Computed values

At the r²SCAN level, ScSeCl (P3m1, trigonal) (temperature: 600, doping: 21) shows an inertial (conductivity) effective mass at 10²¹ electrons/cm³ and 600 K of 1.60 m0, an n-type Fermi surface complexity factor Nv*K* (10²¹ cm⁻³, 600 K) of 5.1, an n-type PF_max (best axis, 600 K, τ = 10 fs) of 104.3 μW/(cm K²), a conductivity effective mass m*c at 600 K for a hole concentration of 10²¹ cm⁻³ of 2.16 m0, a Fermi surface complexity factor at a hole concentration of 10²¹ cm⁻³ and 600 K of 1.3 and a p-type PF_max (best axis, 600 K, τ = 10 fs) of 31.3 μW/(cm K²).

According to r²SCAN, marcasite-type FeP2 (Pnnm) (temperature: 600, doping: 21) has an inertial (conductivity) effective mass at 10²¹ electrons/cm³ and 600 K of 1.42 m0, an n-type Fermi surface complexity factor Nv*K* (10²¹ cm⁻³, 600 K) of 2.2, an n-type PF_best/PF_worst at 600 K and the optimal doping for the best axis of 2.9, a Fermi surface complexity factor at a hole concentration of 10²¹ cm⁻³ and 600 K of 3.7 and a thermoelectric power factor (PF) anisotropy ratio, best/worst axis, with hole doping optimised for the best axis (T = 600 K) of 2.2.